Simulation summary

According to the RPA on formation and cohesion (on r²SCAN's orbitals), hexagonal Ag2Ta (P6/mmm) has a RPA cohesive energy of 4.16 eV per atom and a RPA formation energy of 0.36 eV per atom.
At the the RPA on formation and cohesion (on r²SCAN's orbitals) level, LiSiB (F-43m) shows a RPA cohesive energy of 4.01 eV per atom and a RPA formation energy of -0.18 eV per atom.